r2SCAN+rVV10 predicts that K2TlTe2 (Ibam) has a width of hyperbolic range of 0.24 eV and a mean interband ε2 from 800 to 2500 nm of 1.8.

r²SCAN predicts that LaMg2In3 intermetallic (No. 194) has a width of hyperbolic range of 0.00 eV and a mean interband ε2 from 800 to 2500 nm of 50.

r²SCAN gives HfNiRhZn intermetallic (No. 119) a width of hyperbolic range of 0.00 eV and a mean interband ε2 from 800 to 2500 nm of 27.

r²SCAN gives Nb3WMo2 intermetallic (No. 74) a width of hyperbolic range of 0.00 eV and a mean interband ε2 from 800 to 2500 nm of 31.

r²SCAN gives FeCo2Al4 intermetallic (No. 139) a width of hyperbolic range of 0.00 eV and a mean interband ε2 from 800 to 2500 nm of 40.

r²SCAN gives Mg14CuBi intermetallic (No. 187) a width of hyperbolic range of 0.00 eV and a mean interband ε2 from 800 to 2500 nm of 78.

r²SCAN gives tantalum nickel phosphide (TaNi7P2) (No. 139) a width of hyperbolic range of 0.00 eV and a mean interband ε2 from 800 to 2500 nm of 33.

r²SCAN gives Sr2Pt4Si2As (No. 119) a width of hyperbolic range of 0.00 eV and a mean interband ε2 from 800 to 2500 nm of 33.

r²SCAN predicts that Ca2La2Rh intermetallic (No. 123) has a width of hyperbolic range of 0.00 eV and a mean interband ε2 from 800 to 2500 nm of 31.

r²SCAN predicts that BaCuZn4 intermetallic (No. 12) has a width of hyperbolic range of 0.00 eV and a mean interband ε2 from 800 to 2500 nm of 41.

r²SCAN gives dysprosium nickel arsenide (Dy2NiAs2) (No. 194) a width of hyperbolic range of 0.14 eV and a mean interband ε2 from 800 to 2500 nm of 14.

r²SCAN predicts that La2YIn3 (P4/mmm) has a width of hyperbolic range of 0.00 eV and a mean interband ε2 from 800 to 2500 nm of 39.

r²SCAN predicts that scandium gallium sulfide (Sc3GaS2) (No. 71) has a width of hyperbolic range of 0.00 eV and a mean interband ε2 from 800 to 2500 nm of 24.

r²SCAN predicts that Sr2MgZn3Al4 intermetallic (No. 115) has a width of hyperbolic range of 0.00 eV and a mean interband ε2 from 800 to 2500 nm of 20.

r²SCAN predicts that NbV5W6 intermetallic (No. 71) has a width of hyperbolic range of 0.00 eV and a mean interband ε2 from 800 to 2500 nm of 29.

r2SCAN+rVV10 predicts that AgCoTe2 (R-3m) has a width of hyperbolic range of 0.07 eV and a mean interband ε2 from 800 to 2500 nm of 7.0.